DFT results

1. C₁₃H₁₂Cl₂O₅ (P2₁): HSE06 calculated bandgap 3.8 eV
2. HfTe4Cl6 (P-1): HSE06 calculated bandgap 1.3 eV
3. Rb₂PdBrCl₃ (Amm2): r²SCAN+rVV10 calculated bandgap 1.7 eV
4. PtPdGe4 (P4/mmm), on the lattice of PtPdSn4: HSE06 calculated bandgap 0.0 eV